First-principles data

| Compound | Space group | Theory | Remark | Result |
|---|---|---|---|---|
| Na₅InSe₂S₂ | P2₁ | PBEsol | - | volume of the unit cell (20 atoms) 489.6 Å³ |
| Ta₄CP | C2/m | SevenNet-0 (machine-learned potential) | doubtful: it relaxed to a cell whose proportions differ from the given one's by over 8% | cell volume V 196.0 Å³; number of formula units Z 2 |
| Li2O | Fm-3m | PBE | - | unit cell volume 99.01 Å³; number of atoms in the cell 12 |
| Mg₂Mn₂S₃Te | R3m | HSE06 | - | conventional cell volume (hexagonal axes) 603.0 Å³; number of atoms in the cell 24; volume per atom 25.13 Å³ |